Calculations on Ca2InCr3O8 (space group R-3m, #166) with r²SCAN+U yield a volume of the unit cell (hexagonal axes, 42 atoms) of 518.7 Å³ and a volume per atom of 12.35 Å³. Calculations on HfZrS4 (space group P21/m, #11) with PET-OMat-S (machine-learned potential) yield a cell volume V of 244.0 Å³ and a number of formula units Z of 2. Calculations on K2HCl (space group R-3m, #166) with DFT-PBE yield a unit cell volume (hexagonal axes, 12 atoms) of 332.2 Å³. With DFT-r2SCAN, we obtain for WMoB (space group Fmmm, #69) a unit cell volume (24 atoms) of 293.0 Å³ and a volume per atom of 12.21 Å³. With r²SCAN+rVV10, we obtain for KNbB2O6 (space group Cc) a unit cell volume (40 atoms) of 513.2 Å³ and a volume per atom of 12.83 Å³. With DFT-r2SCAN, we obtain for GaSiPN4 (space group Cc, #9) a unit-cell volume (56 atoms) of 607.0 Å³ and a volume per atom of 10.84 Å³. Calculations on Be2GeN2 (space group Cmc21, #36) with DFT-r2SCAN yield a volume of the unit cell (20 atoms) of 212.0 Å³ and a volume per atom of 10.60 Å³. With PET-MAD-S 1.6 (machine-learned potential), we obtain for Ti2NbZn (space group I4/mmm, #139) a unit-cell volume (Z = 2) of 130.8 Å³. With r²SCAN+U, we obtain for Mg4FeO5 (space group Cm, #8) a unit cell volume (120 atoms) of 1140 Å³. With DFT-PBEsol, we obtain for ScZrS (space group P4/nmm) a unit cell volume (Z = 2) of 117.3 Å³. With DFT-PBEsol, we obtain for LiAlHf2O6 (space group Pmm2) a cell volume V of 125.2 Å³ and a number of atoms in the cell of 10. With BEEF-vdW, we obtain for MoC (molybdenum monocarbide) (space group P63/mmc, #194) a unit cell volume (4 atoms) of 42.21 Å³. With HSE06+D3, we obtain for BTeF (space group Amm2) a unit-cell volume (6 atoms) of 154.3 Å³. With optB88-vdW, we obtain for Pb3BiV3O12 (space group Cc) a cell volume of 1265 Å³ and a number of formula units Z of 4. With HSE06+D3, we obtain for GeSiSe3 (space group C2/m) a cell volume V of 475.0 Å³ and a number of atoms in the cell of 20. With HISS, we obtain for La6SnSiC2 (space group Fm-3m, #225) a cell volume V of 1111 Å³ and a number of atoms in the cell of 40. Calculations on Sc4PAsBi2 (space group P2/m, #10) with DFT (LDA) yield a unit-cell volume of 173.1 Å³, a number of atoms in the cell of 8 and a volume per atom of 21.63 Å³. With PET-OMat-S (machine-learned potential), we obtain for ordered Pd2Ge0.5Si0.5 (space group P-6m2, #187) a unit-cell volume (6 atoms) of 89.25 Å³ and a volume per atom of 14.88 Å³. Calculations on LiCuS (space group R-3m) with r²SCAN+D4 yield a unit cell volume (hexagonal axes, Z = 6) of 257.0 Å³. Calculations on Sr2CrWO8 (space group I-4, #82) with DFT-r2SCAN yield a cell volume V (Z = 2) of 343.9 Å³. With r²SCAN+rVV10, we obtain for Sr24RhSi7O8 (space group Pm, #6) a conventional cell volume of 1009 Å³, a number of atoms in the cell of 40 and a volume per atom of 25.22 Å³. With r²SCAN+D3(BJ), we obtain for Hf2NbSe2Te4 (space group P3m1, #156) a volume of the conventional unit cell (9 atoms) of 246.4 Å³ and a volume per atom of 27.37 Å³. With PET-MAD-S 1.6 (machine-learned potential), we obtain for MgScRhPt (space group F-43m) a conventional cell volume (16 atoms) of 255.0 Å³. Calculations on Al7P2As3Sb2 (space group R3m, #160) with HISS yield a volume of the conventional unit cell (hexagonal axes) of 993.5 Å³ and a number of formula units Z of 3. With DFT-PBE, we obtain for Sn2CSe6 (space group C222) a unit cell volume (Z = 2) of 632.0 Å³ and a volume per atom of 35.11 Å³. With PET-OMat-S (machine-learned potential), we obtain for delafossite copper indium oxide (space group R-3m, #166) a volume of the conventional unit cell (hexagonal axes) of 170.9 Å³, a number of formula units Z of 3 and a volume per atom of 14.24 Å³. With DFT-PBEsol, we obtain for Ta2ReTc (space group Fm-3m, #225) a unit cell volume (Z = 4) of 253.0 Å³ and a volume per atom of 15.81 Å³. Calculations on CsHg2Br4 (space group P1, #1) with r²SCAN+rVV10 yield a conventional cell volume (14 atoms) of 514.2 Å³. With optPBE-vdW, we obtain for EuNiGa6 (space group P4/mmm) a unit cell volume of 149.3 Å³ and a number of formula units Z of 1. Calculations on GaAlAsSb (space group R3m, #160) with PBE+D3(BJ) yield a cell volume V (hexagonal axes, 12 atoms) of 311.6 Å³. With MS2, we obtain for SrGa2S4 (strontium thiogallate) (space group Fddd, #70) a cell volume (Z = 32) of 5282 Å³. With PET-MAD-S 1.6 (machine-learned potential), we obtain for Sn3Si2CGe4 (space group C2, #5) a conventional cell volume (20 atoms) of 446.1 Å³.